Computed values

Compound & Symmetry & Functional & Unit cell volume [Å³] & Number of formula units Z \\
\hline
LaBiO$_2$Cl$_2$ & P2$_1$/m, No. 11 & r²SCANh & 232.8 & 2 \\